Calculated properties

Within DFT (r2SCAN), Lu3O24Y13 (#1) (remark: signs depend on the cell's orientation) is found to have a piezoelectric strain coefficient (d11) of 0.0 pC/N, a piezoelectric strain coefficient (d12) of 0.0 pC/N, a piezoelectric strain coefficient (d13) of 0.0 pC/N, a piezoelectric strain coefficient (d14) of 0.1 pC/N, a piezoelectric strain coefficient (d15) of 0.0 pC/N and a piezoelectric strain coefficient (d16) of 0.0 pC/N.